DFT results

GGA-PBE run on MnNi3H (Pm-3m) finished: magnetic moment = 0.92 μ_B/atom
r²SCAN run on VFe2Ni (F-43m) finished: magnetic moment = 0.82 μ_B/atom